DFT results

compound	symmetry	system	functional	remark	result	measured
K2AuLiS2	No. 12	-	DFT-PBEsol	-	hole mass (harmonic mean over directions) 1.389 m_e; shear modulus (Hill average) 7.96 GPa; Young's modulus (Hill average) 20.58 GPa; Poisson's ratio (Hill average) 0.293; longitudinal speed of sound in a polycrystal 2.836 km/s	-
Tl4SbBi3	No. 215	-	HSE12s	-	lowest optical phonon at the zone centre (negative if imaginary) 11.74 cm⁻¹	-
Ca3Rh9Sn3Si2	No. 189	-	DFT-r2SCAN	-	interband ε2 (0.5 eV) 68; interband ε2 (0.75 eV) 29; interband ε2 (1 eV) 28; interband ε2 (1.25 eV) 31; interband ε2 (1.5 eV) 24; interband ε2 (2 eV) 19	-
B15Fe65Nb20 metallic glass	-	-	DFT-r2SCAN	a learned potential made the glass	harmonic heat capacity (100 K) 0.217 J/(g K); harmonic heat capacity (150 K) 0.300 J/(g K); harmonic heat capacity (200 K) 0.346 J/(g K); harmonic heat capacity (250 K) 0.374 J/(g K); harmonic heat capacity (300 K) 0.392 J/(g K); harmonic heat capacity (400 K) 0.413 J/(g K)	-
MgTiV4O9	P-3	(10-13) surface	DFT-r2SCAN	-	surface energy 1.56 J/m2	-
a-Al0.6B0.4O1.5	-	-	r2SCAN+rVV10	a learned potential made the glass	electronic dielectric constant 2.53; static dielectric constant 6.34	-
Ca8As5S	I-4	-	r2SCAN+rVV10	-	shear modulus 28.5 GPa; Young's modulus 72.0 GPa; Poisson ratio 0.26; density 3.50 g/cm³; hydrostatic bulk modulus 50.4 GPa; universal anisotropy index 0.43	-
PdPtB	No. 10	-	DFT-r2SCAN	-	interband ε2 (3 eV) 11; interband ε2 (5 eV) 11	-
Cs3MgH5	No. 140	-	DFT-r2SCAN	-	band edge's slope at 300 K (conduction edge at a fixed lattice) -0.36 meV/K; band edge's zero point shift (conduction edge at a fixed lattice) -217 meV; band edge's shift at 300 K (conduction edge at a fixed lattice) -288 meV	-
Cu2HgSnSeS3	No. 8	substitutional N impurity at the Se site (N_Se), at the allowed chemical potentials that minimize its formation energy	r2SCAN with HSE06 band edges	-	formation energy with Fermi level at valence band top (charge 0) 3.50 eV; formation energy with Fermi level at valence band top (charge -1) 3.55 eV	-
weberite-type Na2Te2O7	-	-	DFT-r2SCAN	-	density 5.045 g/cm³; energy above competing phases -53 meV/atom; cohesive energy 3.80 eV/atom	-
ZnAs2 (001)	No. 96	t_film = 19.3 Å	SCAN+rVV10	-	surface electron affinity 3.63 eV	-
InAs/Mg0.625Cd0.375Se grown on GaAs0.1875Sb0.8125(110)	-	-	HSE06+SOC	this method failed a lab check: barrier for electrons	electron barrier from the first layer into the second 0.781 eV	-
Y2Ti2Si3	No. 15	-	DFT-r2SCAN	-	volume 19.1 Å³/atom	-
2H-AgFeO2	No. 194	-	r2SCAN+U	-	energy above hull 0.0 meV/atom; density 6.51 g/cm³	AgFeO2 (delafossite, R-3m): density = 6.39 g/cm³ (single crystal, Berman balance in toluene)
EuIn2As2	No. 194	-	revPBE+D3	-	longitudinal speed of sound 3.61 km/s; transverse speed of sound 2.02 km/s; Debye temperature 223 K	-
Bi2In4S9	No. 11	-	r2SCAN+rVV10	-	shear modulus 21.9 GPa; Young's modulus 55.2 GPa; Poisson ratio 0.26; density 5.50 g/cm³; hydrostatic bulk modulus 36.0 GPa; universal anisotropy index 0.59	-
Pd2Cu3Ag2	C2/m	-	DFT-r2SCAN	-	reflectance (450 nm) 52 %; reflectance (550 nm) 58 %; reflectance (633 nm) 63 %; reflectance (650 nm) 64 %	-
YRuRhP2	No. 119	-	DFT-r2SCAN	metallic, and in good metals electrons carry most of the heat	bulk over shear modulus 1.78; longitudinal sound speed 6.46 km/s; transverse sound speed 3.66 km/s; mean sound speed 4.07 km/s; Debye temperature 487 K; minimum lattice thermal conductivity 1.2 W/(m K)	-
stannite Cu2HgGeS4	I-42m	Cu vacancy, in the growth that favours it most	r2SCAN with HSE06 band edges	-	formation energy with Fermi level at valence band top (charge 0) 0.78 eV; formation energy with Fermi level at valence band top (charge -1) 0.82 eV	-
NiSe2	No. 164	2D sheet, 2-layer-thick film	optB86b-vdW	-	cleavage energy 0.72 J/m2	-
Pd8AsS2	C2/m	-	DFT-r2SCAN	-	states at the Fermi level 0.57 per eV per atom	-
ZrS3	No. 11	-	r2SCAN+rVV10	-	highest mode slope -0.2 cm-1/GPa; highest mode Gruneisen parameter -0.01; least Gruneisen parameter of modes from 50 cm-1 -0.05; bulk modulus 38 GPa	-
ordered YNi2Ge0.5Si1.5	No. 115	-	DFT-r2SCAN	-	nearest neighbours (Ni–Si) 2.31 Å; nearest neighbours (Ni–Ge) 2.34 Å; nearest neighbours (Y–Si) 3.03 Å	-